At the PBEsol+DMFT level, tetragonal IrCo2Pt (space group P4/nmm) shows an electronic specific heat coefficient of 28.252 mJ/(mol K²).